Simulation summary

Calculations on 1L HfS$_{2}$/Zn (10$\bar{1}$0) with r²SCAN+rVV10 yield a vacuum level shift on adding the 2D layer of 0.697 eV.